Simulation summary

We ran r²SCAN on Mn₂GeC [No. 194] and found that its Vzz(Mn) is -1.23 ×10²¹ V/m², its ηQ(Mn) is 0.00, its magnitude of e²qQ/h at the Mn site is 9.82 MHz, its highest NQR transition frequency for Mn is 2.95 MHz, its Vzz(Ge) is -14.8 ×10²¹ V/m² and its ηQ(Ge) is 0.00. We ran r²SCAN on Mg3Pd2In2 [R-3m] and found that its Vzz(Pd) is 3.82 ×10²¹ V/m², its ηQ(Pd) is 0.00, its magnitude of e²qQ/h at the Pd site is 61.0 MHz, its highest NQR transition frequency for Pd is 18.3 MHz, its Vzz(In) is 14.6 ×10²¹ V/m² and its ηQ(In) is 0.00. We ran r²SCAN on Mg4Rh2PdAg [R-3m] and found that its Vzz(Ag) is 0.42 ×10²¹ V/m² and its ηQ(Ag) is 0.00. When Sm₂Be₂GeO₇ [No. 113] is calculated with r²SCAN, the Vzz(Be) is -0.46 ×10²¹ V/m², the ηQ(Be) is 0.64, the magnitude of e²qQ/h at the Be site is 0.590 MHz, the highest NQR transition frequency for Be is 0.315 MHz, the Vzz(Ge) is 0.83 ×10²¹ V/m² and the ηQ(Ge) is 0.00. We ran r²SCAN on ZnPt₂AuO₆ [No. 65] and found that its Vzz(Zn) is 5.56 ×10²¹ V/m², its ηQ(Zn) is 0.30, its magnitude of e²qQ/h at the Zn site is 16.4 MHz and its highest NQR transition frequency for Zn is 4.83 MHz. When BaCoPaO₅ [No. 15] is calculated with r2SCAN+U, the Vzz(Ba) is 19.9 ×10²¹ V/m², the ηQ(Ba) is 0.44, the magnitude of e²qQ/h at the Ba site is 114 MHz, the highest NQR transition frequency for Ba is 58.8 MHz, the Vzz(Co) is 15.6 ×10²¹ V/m² and the ηQ(Co) is 0.58. When RhPt₆Cu₅ [No. 71] is calculated with r²SCAN, the Vzz(Rh) is 1.69 ×10²¹ V/m² and the ηQ(Rh) is 0.90. When Y₃Pd₂PtSn₃ [No. 189] is calculated with r²SCAN, the Vzz(Sn) is -8.87 ×10²¹ V/m² and the ηQ(Sn) is 0.97. When SrCaB₂O₅ [No. 61] is calculated with r²SCAN, the Vzz(Sr) is -6.49 ×10²¹ V/m², the ηQ(Sr) is 0.96, the magnitude of e²qQ/h at the Sr site is 47.8 MHz, the highest NQR transition frequency for Sr is 7.34 MHz, the Vzz(Ca) is 1.33 ×10²¹ V/m² and the ηQ(Ca) is 0.58. We ran r²SCAN on La₃PdZn [No. 12] and found that its Vzz(Pd) is 10.1 ×10²¹ V/m², its ηQ(Pd) is 0.36, its magnitude of e²qQ/h at the Pd site is 160 MHz, its highest NQR transition frequency for Pd is 47.0 MHz, its Vzz(Zn) is 1.19 ×10²¹ V/m² and its ηQ(Zn) is 0.83. We ran r²SCAN on Ba₂TiTaS₆ [No. 166] and found that its Vzz(Ti) is -4.05 ×10²¹ V/m², its ηQ(Ti) is 0.00, its magnitude of e²qQ/h at the Ti site is 24.2 MHz and its highest NQR transition frequency for Ti is 5.18 MHz. When Yb₃Pd₂Ga₉ [No. 71] is calculated with r²SCAN, the Vzz(Pd) is -1.62 ×10²¹ V/m², the ηQ(Pd) is 0.25, the magnitude of e²qQ/h at the Pd site is 25.8 MHz and the highest NQR transition frequency for Pd is 7.66 MHz.